Crystal; Symmetry; System; Theory; Remark; Result
MgTaNbO6; P-31c; -; r2SCAN; -; electron effective mass 2.40 m_e
B2 CoGa; Pm-3m; +2% uniaxial strain along [001], other dimensions held; HSE06; -; "density of states within about 0.2 eV of the Fermi level 0.306 states/eV per atom; mean Fermi velocity 3.851 10⁵ m/s; energy relative to the unstrained cell 4.422 meV/atom; uniaxial stress, positive in tension 5.647 GPa"
orthorhombic BaZn2As2; -; temp. 300 K; r2SCAN; -; "cubic forces at classical thermal displacements percent of harmonic 22; four phonon percent of heat carrying phonons scattering 6; tunnelling percent of conductivity 7"
largely disordered CuHf–amorphous HfO2 interface, with 4.5 interfacial O atoms per nm²; -; -; r²SCAN with HSE06 band edges; "a learned potential made the glass; doubtful"; hole barrier 4.469 eV
CaPa2MoO8; Cmmm; -; HSE06; -; calculated least direct gap 1.68 eV
Li3CrU2S6; P-1; -; r2SCAN; -; magnetisation 0.44 T
AgCuO2; C2/m; electron carriers; r²SCAN + SOC; The undoped crystal's own electrons and holes change the coefficient by 10 μV/K or more up to 10²⁰ per cm³ at 300 K, up to 10²¹ at 600 K and up to 10²¹ at 900 K, and the second set's often at heavier doping and lower temperature too. Those values hang on the overlap, and on giving electrons and holes the same relaxation time. r2SCAN can close a real gap. HSE06 gives these bands a gap of 0.83 eV; "Seebeck coefficient at 300 K (doping 1e+18 per cm³) -22 μV/K; Seebeck coefficient at 300 K (doping 1e+19 per cm³) -25 μV/K; Seebeck coefficient at 300 K (doping 1e+20 per cm³) -56 μV/K; Seebeck coefficient at 300 K (doping 1e+21 per cm³) -105 μV/K"
YInSe2; R-3m; free holes; HSE06 + SOC; -; "Seebeck coefficient at 300 K (doping 1e+18 per cm³) 310 μV/K; Seebeck coefficient at 300 K (doping 1e+19 per cm³) 134 μV/K; Seebeck coefficient at 300 K (doping 1e+20 per cm³) 37 μV/K"
WNi2; Cmcm; (001) in-plane biaxial strain of +1%; r2SCAN; -; "density of states within about 0.2 eV of the Fermi level 0.709 states/eV per atom; energy relative to the unstrained cell 3.755 meV/atom; mean in-plane stress, positive in tension 5.156 GPa"
NaNCO; Pm; -; GW (G₀W₀@HSE06); -; "onset of strong absorption (10 per μm) 9.020 eV; reflectance at 589 nm 4.524 %; refractive index at 589 nm 1.540; extinction coefficient at 589 nm 0.000; refractive index at 193 nm 1.704; extinction coefficient at 193 nm 0.000"
CaGa6Al2; Immm; -; r2SCAN; -; "absorption of a small sphere in water (400 to 700 nm) 7.2 μm²/μm³; absorption of a small sphere in water (700 to 1350 nm) 3.3 μm²/μm³"
Ca2PdPt4Sn3; P-4m2; -; r2SCAN; -; "colour CIELAB (L*) 79; colour CIELAB (a*) 1; colour CIELAB (b*) 10; colour CIELAB (C*) 10"